{"compound": "Ag2ZnSnS3Te", "space_group": "Cm", "method": "MACE-MPA-0 (machine-learned potential)", "volume of the conventional unit cell (Z = 2) [Å³]": 410.0}
{"compound": "CdHgZn6Se8", "space_group": "Cm", "method": "MACE-MPA-0 (machine-learned potential)", "volume of the conventional unit cell (32 atoms) [Å³]": 810.5}
{"compound": "KCuO", "space_group": "I4/mmm", "method": "r²SCAN+rVV10", "volume of the conventional unit cell (Z = 8) [Å³]": 459.0, "volume per atom [Å³]": 19.13}
{"compound": "Li2TiSnO2(AsO4)2", "space_group": "P21/m", "method": "r²SCAN+rVV10", "volume of the conventional unit cell (Z = 2) [Å³]": 373.4}
{"compound": "Ta2WC3", "space_group": "P63mc", "method": "GGA-PBEsol", "volume of the conventional unit cell (Z = 2) [Å³]": 128.9}
{"compound": "Si2GeN4", "space_group": "P21/m", "method": "GGA-PBE", "volume of the conventional unit cell [Å³]": 159.6, "number of atoms in the cell": 14, "volume per atom [Å³]": 11.40}
{"compound": "NiSn2", "space_group": "Fm-3m", "method": "r²SCAN", "volume of the conventional unit cell (12 atoms) [Å³]": 240.8}
{"compound": "Cs2NaMoF6", "space_group": "Fm-3m", "method": "GGA-PBEsol", "volume of the conventional unit cell (40 atoms) [Å³]": 680.8}
{"compound": "Ca4FeO5", "space_group": "R-3m", "method": "r²SCAN+U+rVV10", "volume of the conventional unit cell (hexagonal axes) [Å³]": 770.4, "number of atoms in the cell": 60}
{"compound": "InGeP", "space_group": "Cm", "method": "GGA-PBEsol", "volume of the conventional unit cell [Å³]": 242.7, "number of formula units Z": 4}
{"compound": "Ba2RuSnO6", "space_group": "P4/mmm", "method": "MACE-MPA-0 (machine-learned potential)", "volume of the conventional unit cell [Å³]": 141.1, "number of formula units Z": 1}
{"compound": "Ba4MgCuGe4O14", "space_group": "P-4", "method": "GGA-PBEsol", "volume of the conventional unit cell (24 atoms) [Å³]": 387.1}
{"compound": "Ba3PbO5", "space_group": "P-43m", "method": "GGA-PBEsol", "volume of the conventional unit cell (9 atoms) [Å³]": 187.1}
{"compound": "Zr3P2", "space_group": "Pnma", "method": "r²SCAN", "volume of the conventional unit cell (Z = 4) [Å³]": 375.4, "volume per atom [Å³]": 18.77}
{"compound": "Pd5Cu3", "space_group": "P4/mmm", "method": "r²SCAN+D3(BJ)-ATM", "volume of the conventional unit cell [Å³]": 108.6, "number of formula units Z": 1}
{"compound": "MgTiIrIn", "space_group": "F-43m", "method": "r²SCAN", "volume of the conventional unit cell [Å³]": 265.0, "number of atoms in the cell": 16}